At the r2SCAN+rVV10 with dielectric-dependent hybrid r2SCAN band edges level, tetragonal CuAlS2(110)/tetragonal CuGaS2(110) shows a barrier height for holes going from CuAlS2 to CuGaS2 of -0.40 eV.